Computed values

- BeAg2SnTe2Se2 (space group C2): SOGGA energy of mixing from BeAg2SnSe4 and BeAg2SnTe4 in the I-4 structure 12.55 meV/atom